Computed values

| Crystal | Space group | Functional | Remark | Result |
|---|---|---|---|---|
| Pb₂TiO₄ | P4₂/mbc, tetragonal | r²SCAN | - | unit cell volume 454.7 Å³; number of atoms in the cell 28; volume per atom 16.24 Å³ |
| W₃O₅Se₄ | Amm2, orthorhombic | rev-vdW-DF2 | - | unit cell volume 537.1 Å³; number of formula units Z 2 |
| NiCuBe₆ | P6̄m2, hexagonal | GGA-PBE | - | unit cell volume 69.52 Å³; number of atoms in the cell 8 |
| beta-sodium ferrite | - | r²SCAN+U | - | unit cell volume 217.3 Å³; number of formula units Z 4 |
| In₃GaTeSe₃ | P3m1, trigonal | PBE+D3(BJ) | - | unit cell volume 235.1 Å³; number of atoms in the cell 8 |
| HfTiGe2O8 | Immm | r²SCAN+rVV10 | - | unit cell volume 248.7 Å³; number of formula units Z 2 |
| LiPt₅Cu₂Zn₂H₂ | P4/mmm, tetragonal | GGA-PBEsol | - | unit cell volume 139.0 Å³; number of formula units Z 1 |
| vacancy-ordered double perovskite cesium hafnium chloride | - | r²SCAN+rVV10 | - | unit cell volume 1090 Å³; number of formula units Z 4 |
| Tl₂CuNiCl₆ | I4/mmm, tetragonal | r²SCAN+U | - | unit cell volume (Z = 2) 465.8 Å³ |
| Sr₂NiPt₄Ga₃ | P4̄m2, tetragonal | r²SCAN | - | unit cell volume 190.0 Å³; number of atoms in the cell 10 |
| ilmenite sodium bismuthate | R3̄, rhombohedral | revPBE | - | unit cell volume (hexagonal axes, Z = 6) 472.2 Å³; volume per atom 15.74 Å³ |
| Ca3Zn2P4 | C2/m | GGA-PBEsol | - | unit cell volume (18 atoms) 353.6 Å³ |
| Pt₂S₃Se | P2₁/m, monoclinic | rev-vdW-DF2 | - | unit cell volume (12 atoms) 229.1 Å³; volume per atom 19.09 Å³ |
| CsKGe₂H₆ | Pm, monoclinic | r²SCAN+rVV10 | - | unit cell volume 187.6 Å³; number of atoms in the cell 10 |
| PaPd₆Bi | P4/mmm, tetragonal | DFT-LDA | - | unit cell volume (8 atoms) 133.0 Å³ |
| wurtzite mercury telluride | - | PET-OMAD-S (machine-learned potential) | - | unit cell volume 138.5 Å³; number of atoms in the cell 4 |
| Fr2Na3I5 | C2/m | r²SCAN | - | unit cell volume (Z = 2) 899.5 Å³; volume per atom 44.97 Å³ |
| Ga₃P₂Sb | Imm2, orthorhombic | GGA-PBEsol | - | unit cell volume 270.8 Å³; number of atoms in the cell 12; volume per atom 22.57 Å³ |
| RbNbB₂O₆ | Pmn2₁, orthorhombic | r²SCAN+rVV10 | - | unit cell volume (Z = 2) 275.4 Å³ |
| huntite-type gadolinium iron borate | - | PBE+D3 | D3 may have made this false | unit cell volume (hexagonal axes, Z = 3) 609.0 Å³ |
| ZnCdTe₂ | P3m1, trigonal | vdW-DF3-opt1 | - | unit cell volume 266.4 Å³; number of atoms in the cell 8; volume per atom 33.29 Å³ |
| ZrTlAl₂ | P4/mmm, tetragonal | HSEsol+SOC | - | unit cell volume 74.78 Å³; number of atoms in the cell 4 |
| Pb2SrIrO6 | Fm-3m | SevenNet-l3i5 (machine-learned potential) | - | unit cell volume (40 atoms) 621.3 Å³ |
| CsC | P6̄2m, hexagonal | PET-MAD-S 1.6 (machine-learned potential) | - | unit cell volume 383.9 Å³; number of atoms in the cell 12 |
| Co₂IrO₄ | Imma, orthorhombic | r²SCAN+U | - | unit cell volume (Z = 4) 310.2 Å³; volume per atom 11.08 Å³ |
| Sc₂GeBr₂ | C2/m, monoclinic | r²SCAN+D3(BJ) | - | unit cell volume (Z = 2) 245.4 Å³ |
| CaAuIn | P6̄2m, hexagonal | r²SCAN | - | unit cell volume (Z = 3) 213.8 Å³; volume per atom 23.75 Å³ |
| Heusler Ru₂TiSn | Fm3̄m, cubic | AM05 | - | unit cell volume (16 atoms) 239.7 Å³; volume per atom 14.98 Å³ |
| RbGd₂F₇ | R3̄m, rhombohedral | GGA-PBE | - | unit cell volume (hexagonal axes) 519.6 Å³; number of atoms in the cell 30; volume per atom 17.32 Å³ |
| NiAs-type titanium arsenide | - | DFT-LDA | - | unit cell volume (Z = 2) 66.71 Å³ |
| Co | I4/mmm | AM05 | - | unit cell volume (2 atoms) 20.97 Å³; volume per atom 10.48 Å³ |
| PbSi₃C₂Ge₂ | P3m1, trigonal | vdW-DF-cx | - | unit cell volume 265.8 Å³; number of atoms in the cell 16 |